DFT results

Formula & Symmetry & Functional & Formation energy [eV per atom] \\
\hline
BiPd6Sr2Sb & No. 12 & r2SCAN & -0.58 \\
Fe2BP3O12 & P63/m & B3LYP & -2.26 \\